Crystal & Space group & Method & Remark & Computed band gap E$_g$ [eV] \\
\hline
PbSrZr$_2$O$_6$ & #38 & DFT (r2SCAN) & doubtful & 4.01 \\
SrLa$_2$Se$_4$ & #122 & DFT (r2SCAN) & - & 2.29 \\